Computed values

formula  symmetry  system  method  remark  result  experiment
Sr-celsian (strontium aluminosilicate)  C2/c, #15  -  r2SCAN meta-GGA  -  bulk over shear modulus 2.89; longitudinal sound speed 6.60 km/s; transverse sound speed 3.21 km/s; mean sound speed 3.60 km/s; Debye temperature 450 K; minimum lattice thermal conductivity 1.3 W/(m K)  -
WPt8Zn2  C2/m, #12  -  r2SCAN meta-GGA  -  mean Bader basin volume (W) 12.4 Å³; mean Bader basin volume (Pt) 16.5 Å³; mean Bader basin volume (Zn) 10.2 Å³  -
CsBiIn2Cl6  R3, #146  -  r²SCAN+rVV10  -  formation energy -1.34 eV per atom  -
Co4GaAl2Sn  Pmmm  -  r²SCAN+rVV10  -  density of states within about 0.4 eV of the Fermi level 0.386 states/eV per atom; spin polarisation near the Fermi level 23.55 %; largest spin moment on one atom 0.837 μB; energy of mixing from Co4GaAl3 and Co4GaSn3 in the Pmmm structure 20.44 meV/atom  -
MgCoRu2C  P4/mmm  -  r2SCAN meta-GGA  -  reflectance (450 nm) 53 %; reflectance (550 nm) 53 %; reflectance (633 nm) 51 %; reflectance (650 nm) 51 %  -
GaAlTeO6 (110) surface  P4_2nm, #102  top layer 3 O, then Ga2Al2Te2O6, from the bulk band edges  HSE06 hybrid DFT  -  surface electron affinity 5.59 eV  -
ScZrTe4  P2/m  -  r2SCAN meta-GGA  -  shear modulus 12 GPa; Young's modulus 30 GPa  -
In2TeSe  P-6m2, #187  -  r²SCAN+rVV10  -  bulk modulus 25 GPa  -
DyTiO3Cl  C2/m, #12  negative charge carriers (e⁻)  HSE06 hybrid DFT  The electrons are so heavy that they may hop rather than move in bands, which the calculation assumes  Seebeck coefficient at 300 K (doping 1e+18 per cm³) -721 μV/K; Seebeck coefficient at 300 K (doping 1e+19 per cm³) -522 μV/K; Seebeck coefficient at 300 K (doping 1e+20 per cm³) -324 μV/K; Seebeck coefficient at 300 K (doping 1e+21 per cm³) -130 μV/K  -
Sr2ZrTiO6  C2/m  Ba substituting for Sr, 1 in 6  HSE06 hybrid DFT  doubtful: it includes the strain energy of another functional's geometry  substitution energy 0.14 eV  -
NbSbO4  C2/c, #15  -  r2SCAN meta-GGA  -  formation energy -2.19 eV per atom  -
Ba4LaZr3O12  Im-3m, #229  -  r2SCAN meta-GGA  -  site moments (La) 0.06 μB  -
Sr2Ti2Sb2OF2  I4/mmm, #139  ε_biax = +1% in the (001) plane  TPSS  -  density of states within about 0.2 eV of the Fermi level 0.421 states/eV per atom  -
tetradymite-type Sb2Te2Se  R-3m, #166  negative charge carriers (e⁻)  HSE06 + SOC  -  Seebeck coefficient at 600 K (doping 1e+18 per cm³) -117 μV/K; Seebeck coefficient at 600 K (doping 1e+19 per cm³) -164 μV/K; Seebeck coefficient at 600 K (doping 1e+20 per cm³) -95 μV/K  -
Te in place of Si at the interface of C49-TiSi2(021) on Si(110)  -  1.19×10¹⁴ per cm²  r2SCAN meta-GGA  an idealized interface; this method failed its lab check  shift of the electron barrier (doped less clean) -0.25 eV  -
Ag2HgGeTe2Se2 (110) surface  C2, #5  top layer a half layer of Hg, then Te, from the bulk band edges  HSE06 hybrid DFT  -  surface ionization energy 5.41 eV  -
copper(I) chloride  F-43m, #216  -  r2SCAN meta-GGA  a coarse k-mesh leaves it low  electronic permittivity 4.5  electronic permittivity 3.7
Sc2HfRh3Ge3  Amm2  -  r2SCAN meta-GGA  -  states at the Fermi level per eV per atom of its element (Sc 3d) 0.48; states at the Fermi level per eV per atom of its element (Hf 5d) 0.63; states at the Fermi level per eV per atom of its element (Rh 4d) 0.56; states at the Fermi level per eV per atom of its element (Ge 4s) 0.030; states at the Fermi level per eV per atom of its element (Ge 4p) 0.21  -
a-SiAlON (23.7 at.% Si, 13.9 at.% Al, 50.5 at.% O and 11.9 at.% N)  -  -  r²SCAN+rVV10  a learned potential made the glass  Cahill-Pohl minimum thermal conductivity at 300 K 1.3 W/(m K); Cahill-Pohl minimum thermal conductivity at high temperature 1.6 W/(m K); longitudinal speed of sound 7.21 km/s; transverse speed of sound 4.20 km/s  -
Ti5Te4 (110) surface  I4/m, #87  top layer Te, then Ti  r2SCAN meta-GGA  -  surface energy 0.31 J/m²  -
MgCuAgAu  F-43m, #216  -  r2SCAN meta-GGA  -  states at the Fermi level 0.28 per eV per atom  -
LaCuW2O8  P-1, #2  -  r2SCAN meta-GGA  -  elastic constant (C11) 232 GPa; elastic constant (C12) 88.9 GPa; elastic constant (C13) 79.2 GPa; elastic constant (C22) 156 GPa; elastic constant (C23) 48.2 GPa; elastic constant (C33) 116 GPa  -
Cs2KFeCl6  Fm-3m, #225  -  r²SCAN+U+rVV10  -  volume 30.1 Å³ per atom  -
Sr2LaSi5  Cmcm, #63  -  r²SCAN+rVV10, from the optical spectrum  -  plasma energy of the free electrons 3.39 eV  -
BiAlBr6  R-3, #148  -  SevenNet-0 (machine-learned potential)  -  formation energy -0.97 eV per atom  -
CaZnPb (10-10) surface  P6_3mc, #186  12.2-Å-thick slab  r²SCAN-L  doubtful: it includes the strain energy of another functional's geometry  surface energy 0.93 J/m²  -
anti-rutile dititanium nitride  -  dilute Cu dopant  r2SCAN meta-GGA  it replaces N; with a chemical potential of -4.37 eV for the replaced atom  heat of solution from its element 2.76 eV  -
AgHg2BS4  Pmn21  -  r²SCAN + SOC  The undoped crystal's own electrons and holes change the coefficient by 10 μV/K or more up to 10¹⁸ per cm³ at 900 K, and the second set's often at heavier doping and lower temperature too. Those values hang on the gap, and on giving electrons and holes the same relaxation time. r2SCAN usually makes a gap too narrow. HSE06 gives these bands a gap of 1.63 eV  undoped Seebeck coefficient (600 K) -654 μV/K; undoped Seebeck coefficient (900 K) -453 μV/K  -
film of dimolybdenum nitride (001) (I4_1/amd) on tin selenide (010) (Cmcm)  -  -  r²SCAN+rVV10 with HSE06 band edges  this method failed a lab check: a barrier's change between two metals on one substrate  electron barrier -0.28 eV; hole barrier 0.77 eV  -
AuRhSnSe3  Cmcm  -  r2SCAN meta-GGA  -  unscreened plasma energy of free electrons 1.89 eV; least unscreened plasma energy over polarisations 1.39 eV; lowest plasmon 16.83 eV; sunlight absorbed by an opaque piece 54 %; daylight through a 10 nm film 31 %; width of hyperbolic range 0.00 eV  -
FeIrPdMn  I-4m2, #119  -  PBEsol+DMFT  -  largest lasting moment of a d shell in the paramagnet 3.379 μB; largest instantaneous moment of a d shell 3.596 μB  -
Ti4IrIn  C2/m, #12  -  r2SCAN meta-GGA  -  wavelength (dip in reflectance) 400 nm; reflectance (dip in reflectance) 47 %  -